DFT results

LiBa4B3N6 [Im-3m]
functional: HSE06
theoretical Eg^dir: 3.760 eV

MgCdTe2 [Cm], Co on Mg's site, site 2a at 0.25 0 0.75
functional: r²SCAN+rVV10 with HSE06 band edges
number of unpaired electrons per defect of charge 0: 3
number of unpaired electrons per defect of charge -1: 2

tetragonal TiTaSn [I4/mmm]
functional: r²SCAN
imaginary part of the interband dielectric function at 3 eV: 15
imaginary part of the interband dielectric function at 5 eV: 9.8

monoclinic BaCa4Rh [C2/c]
functional: r²SCAN
number of electrons in occupied 5p states per Ba atom: 6.0
Ba 5p-band center vs. EF (occupied states): -14.65 eV
number of electrons in occupied 4d states per Rh atom: 9.2
Rh 4d-band center vs. EF (occupied states): -1.92 eV

trigonal HfTaNbC3 [P-3m1]
functional: PBEsol
mean atomic volume: 11.4 Å3/atom

tetragonal TaNb2Ge2 [P4/mbm]
functional: PET-MAD-S 1.6 (machine-learned potential)
mean atomic volume: 16.6 Å3/atom

trigonal Ni3Be2Si [P-3m1]
functional: PBEsol
density: 6.52 g/cm3
energy relative to competing phases: 2 meV/atom
D(EF): 0.48 per eV per atom

monoclinic FeSiB [C2/m]
functional: r²SCAN
bulk modulus K: 213 GPa

monoclinic Y2RhCu2 [C2/m]
functional: r²SCAN
mean atoms-in-molecules (AIM) charge on Y: 1.61 e
mean atoms-in-molecules (AIM) charge on Rh: -1.46 e
mean atoms-in-molecules (AIM) charge on Cu: -0.88 e

tetragonal NbV2Ga4 [I4/mmm]
functional: r²SCAN
remark: The state that began with all its spins parallel has lost its moments, and lies 128 meV per spin above this order in r2SCAN, which is far less than parallel spins do in the model. So its spins don't follow the model, and none of these values can be relied on
AFM ordering temperature (TN): 1020 K
magnetic transition temperature from mean-field theory (MFT): 1500 K
magnon bandwidth: 655 meV
highest magnon speed: 170 km s⁻¹
lowest magnon velocity: 120 km s⁻¹

orthorhombic Te2SeO7 [Pmn21], carbon on the oxygen site, at (0, 0.66, 0.56), Wyckoff 2a
functional: r²SCAN+rVV10 with HSE06 band edges
number of unpaired electrons per defect of charge +2: 0.00
number of unpaired electrons per defect of charge 0: 0.00
number of unpaired electrons per defect of charge -1: 1
number of unpaired electrons per defect of charge -2: 0.00

rhombohedral HfZr3Ru4(0001) surface [R-3m], terminated by a half layer of Ru over Zr, Ru and Hf
functional: r²SCAN
work function φ: 3.58 eV

triclinic Sr3Si2B6O16 [P-1]
functional: r²SCAN
averaged Sr self-IFC: 106 N/m
averaged Si self-IFC: 773 N/m
averaged B self-IFC: 543 N/m
averaged O self-IFC: 382 N/m

ZrNbAu [P4/nmm]
functional: r²SCAN
number of electrons in occupied 4d states per Zr atom: 3.1
Zr 4d-band center vs. EF (occupied states): -2.11 eV
number of electrons in occupied 4d states per Nb atom: 4.3
Nb 4d-band center vs. EF (occupied states): -1.55 eV
number of electrons in occupied 5d states per Au atom: 9.6
Au 5d-band center vs. EF (occupied states): -5.24 eV

tetragonal MgGa2Ge [P4/mmm]
functional: PET-OMAD-S (machine-learned potential)
VRH shear modulus G: 11.76 GPa
VRH-averaged elastic modulus E: 33.10 GPa
elastic modulus C11: 78.55 GPa
elastic modulus C12: 46.62 GPa
elastic modulus C13: 51.99 GPa
elastic modulus C33: 74.47 GPa

Hf0.53Zr0.47O1.333N0.444 glass
functional: r²SCAN+rVV10
remark: a learned potential made the glass; this method failed its lab check; its conductivities tend to be low
AF thermal conductivity at 300 K: 0.874 W/(m·K)
heat diffusivity at 300 K: 0.353 mm²/s

triclinic Na2Ba2UO2S4 [P-1], +3% biaxial strain parallel to (001)
functional: PBEsol
frequency of the lowest Γ-point optical mode (negative values denote imaginary frequencies): 76.60 cm^-1
⟨ε∞⟩: 5.127
mean long-wavelength refractive index: 2.264

tetragonal LiLu2AuO2Te2 [P-4m2]
functional: MACE-MPA-0 (machine-learned potential)
VRH shear modulus G: 19.19 GPa
VRH-averaged elastic modulus E: 52.01 GPa
elastic modulus C11: 109.1 GPa
elastic modulus C12: 35.89 GPa
elastic modulus C13: 40.02 GPa
elastic modulus C33: 88.71 GPa

orthorhombic CaCo2Ga5 [Immm]
functional: r²SCAN
reflectivity (450 nm): 43 %
reflectivity (550 nm): 49 %
reflectivity (633 nm): 54 %
reflectivity (650 nm): 55 %

HfNb3Ru4 [Pmmm]
functional: r²SCAN
zz component of the Hf electric-field-gradient tensor in its principal axis system: 1.17 ×10²¹ V/m²
Hf quadrupolar asymmetry parameter ηQ: 0.21
Hf quadrupolar coupling constant CQ (absolute value): 95.0 MHz
highest NQR transition frequency for Hf: 20.3 MHz

InAl3N4 [R3m]
functional: r²SCAN
mean atomic volume: 11.6 Å3/atom

rhombohedral W6Cu7 [R-3m]
functional: PBEsol
elastic modulus C33: 464.8 GPa
elastic modulus C44: 97.37 GPa
Poisson's ratio (Voigt–Reuss–Hill average): 0.351
speed of sound (longitudinal, polycrystalline): 4.996 km s⁻¹
transverse sound velocity vt of the polycrystalline aggregate: 2.391 km s⁻¹
Debye temperature derived from elastic moduli: 339.8 K

hexagonal Ba2Ge5Si3O18 [P-6]
functional: r²SCAN
electron eff. mass (ab plane): 0.50 m_e
electron mass parallel to the c-axis: 0.52 m_e

baddeleyite (zirconium dioxide), hydrogen interstitial
functional: HSE06
charge-state transition level (+/−) referenced to the VBM: 4.00 eV
charge-state transition level (+/−) under the CBM: 1.21 eV

orthorhombic CrUS3 [Pnma]
functional: r²SCAN
average QTAIM atomic volume of Cr: 10.3 Å^3
average QTAIM atomic volume of U: 19.3 Å^3
average QTAIM atomic volume of S: 23.1 Å^3

Li4RaSb2 [R-3m]
functional: HSE06
frequency of the lowest Γ-point optical mode (negative values denote imaginary frequencies): 59.81 cm^-1

orthorhombic Ti6Pd5Al [Immm]
functional: r²SCAN
logarithmic volume derivative of the magnetic moment: 1.00
K: 153 GPa

tetragonal La2MgPt3Ge4 [P-4m2]
functional: r²SCAN
electronic density of states N(EF) with SO coupling: 0.39 per eV per atom

monoclinic silver tetrachloroaurate (AgAuCl4) [C2/c], silver vacancy, reservoirs: phases into which the host would decompose
functional: r²SCAN+rVV10 with HSE06 band edges
remark: further charges may be stable
formation energy with the Fermi level at midgap: 0.79 eV

MgZn4Se5 [P3m1], Se vacancy, site 1a at 0 0 0.13, in the growth that favours it most
functional: r²SCAN with HSE06 band edges
E_f(q = +2, EF = E_VBM): -0.74 eV

orthorhombic TaFeB3 [Cmcm]
functional: r²SCAN
number of electrons in occupied 5d states per Ta atom: 4.0
Ta 5d-band center vs. EF (occupied states): -5.03 eV
number of electrons in occupied 3d states per Fe atom: 6.8
Fe 3d-band center vs. EF (occupied states): -2.72 eV
number of electrons in occupied 2p states per B atom: 2.6
B 2p-band center vs. EF (occupied states): -6.13 eV

tetragonal RhNiSi2 [P4mm], antimony on the silicon site (next to 4 Ni, 2 Rh and 4 Si), 1 of 16 replaced
functional: SG4
substitutional energy: 1.46 eV